First-principles data

Sn5Si3 (space group P3m1, trigonal); GFN1-xTB (tight binding); unit cell volume 233.0 Å³; number of formula units Z 1
Bi2(SeO3)2(SeO4) (space group C2/c, monoclinic); DFT (r2SCAN); unit cell volume (60 atoms) 901.2 Å³